Within r2SCAN meta-GGA, Ac2BrF5 [Immm] is found to have a 6d orbital population per Ac atom (occupied states) of 0.9, an Ac 6d-band center vs. VBM (occupied states) of -3.15 eV, a 5f orbital population per Ac atom (occupied states) of 0.4, an Ac 5f-band center vs. VBM (occupied states) of -2.66 eV, a 4p orbital population per Br atom (occupied states) of 5.4 and a Br 4p-band center vs. VBM (occupied states) of -0.48 eV. Within r2SCAN meta-GGA, Al$_4$Mo$_2$Y [I4/mmm, no. 139] is found to have a 4d orbital population per Y atom (occupied states) of 2.3, an yttrium 4d band centre (filled states only, Fermi level at zero) of -2.47 eV, a 4d orbital population per Mo atom (occupied states) of 5.4, a molybdenum 4d band centre (filled states only, Fermi level at zero) of -2.22 eV, a 3p orbital population per Al atom (occupied states) of 2.2 and an aluminum 3p band centre (filled states only, Fermi level at zero) of -3.20 eV. AcBa$_2$NpO$_6$ [P2$_1$/c, no. 14] was studied in r2SCAN+U, where its 5p orbital population per Ba atom (occupied states) equals 5.9, its Ba 5p-band center vs. VBM (occupied states) equals -12.11 eV, its 6d orbital population per Ac atom (occupied states) equals 1.1, its Ac 6d-band center vs. VBM (occupied states) equals -3.27 eV, its 5f orbital population per Ac atom (occupied states) equals 0.5 and its Ac 5f-band center vs. VBM (occupied states) equals -2.65 eV. Within r2SCAN meta-GGA, Ag$_5$HgO$_6$Sb [P$\bar{3}$1c, no. 163] is found to have a 5p orbital population per Sb atom (occupied states) of 1.1, an antimony 5p band centre (filled states only, Fermi level at zero) of -5.40 eV, a 2p orbital population per O atom (occupied states) of 5.1 and an oxygen 2p band centre (filled states only, Fermi level at zero) of -3.49 eV. Y8C3O [R-3m] was studied in r2SCAN+rVV10, where its 4d orbital population per Y atom (occupied states) equals 1.8, its yttrium 4d band centre (filled states only, Fermi level at zero) equals -1.84 eV, its 2p orbital population per C atom (occupied states) equals 3.3, its carbon 2p band centre (filled states only, Fermi level at zero) equals -2.20 eV, its 2p orbital population per O atom (occupied states) equals 4.9 and its oxygen 2p band centre (filled states only, Fermi level at zero) equals -5.73 eV. Within r2SCAN+rVV10, Br$_5$CsSnZn [C2/c, no. 15] is found to have a 5p orbital population per Cs atom (occupied states) of 6.0, a Cs 5p-band center vs. VBM (occupied states) of -7.66 eV, a 3d orbital population per Zn atom (occupied states) of 10, a Zn 3d-band center vs. VBM (occupied states) of -6.61 eV, a 5s orbital population per Sn atom (occupied states) of 2.0 and a Sn 5s-band center vs. VBM (occupied states) of -5.20 eV. Within r2SCAN meta-GGA, AsNiSe [Pca2$_1$, no. 29] is found to have a 3d orbital population per Ni atom (occupied states) of 8.7, a nickel 3d band centre (filled states only, Fermi level at zero) of -2.59 eV, a 4s orbital population per As atom (occupied states) of 1.8, an arsenic 4s band centre (filled states only, Fermi level at zero) of -11.21 eV, a 4p orbital population per As atom (occupied states) of 3.3 and an arsenic 4p band centre (filled states only, Fermi level at zero) of -4.08 eV. Within r2SCAN+rVV10, C$_{11}$H$_{19}$NO$_6$ [P2$_1$, no. 4] is found to have a 2p orbital population per N atom (occupied states) of 3.9 and a N 2p-band center vs. VBM (occupied states) of -4.61 eV. In$_2$Pd$_9$V [P4/mmm, no. 123] was studied in r2SCAN meta-GGA, where its 3d orbital population per V atom (occupied states) equals 3.6, its vanadium 3d band centre (filled states only, Fermi level at zero) equals -2.03 eV, its 4d orbital population per Pd atom (occupied states) equals 9.3, its palladium 4d band centre (filled states only, Fermi level at zero) equals -2.72 eV, its 5s orbital population per In atom (occupied states) equals 1.1 and its indium 5s band centre (filled states only, Fermi level at zero) equals -5.87 eV. Within r2SCAN+rVV10, Ba3V2S7 [P63] is found to have a 5p orbital population per Ba atom (occupied states) of 6.0, a Ba 5p-band center vs. VBM (occupied states) of -12.86 eV, a 3d orbital population per V atom (occupied states) of 3.7, a V 3d-band center vs. VBM (occupied states) of -2.87 eV, a 3p orbital population per S atom (occupied states) of 5.0 and a S 3p-band center vs. VBM (occupied states) of -2.90 eV. NaO$_4$RbRu [P2$_1$/m, no. 11] was studied in r2SCAN meta-GGA, where its 4p orbital population per Rb atom (occupied states) equals 6.0, its Rb 4p-band center vs. VBM (occupied states) equals -10.42 eV, its 4d orbital population per Ru atom (occupied states) equals 5.5, its Ru 4d-band center vs. VBM (occupied states) equals -5.72 eV, its 2p orbital population per O atom (occupied states) equals 4.8 and its O 2p-band center vs. VBM (occupied states) equals -3.71 eV. Fe$_2$GaZr$_6$ [Immm, no. 71] was studied in r2SCAN meta-GGA, where its 4d orbital population per Zr atom (occupied states) equals 3.1, its zirconium 4d band centre (filled states only, Fermi level at zero) equals -1.68 eV, its 3d orbital population per Fe atom (occupied states) equals 6.8, its iron 3d band centre (filled states only, Fermi level at zero) equals -2.19 eV, its 4s orbital population per Ga atom (occupied states) equals 1.2 and its gallium 4s band centre (filled states only, Fermi level at zero) equals -6.68 eV.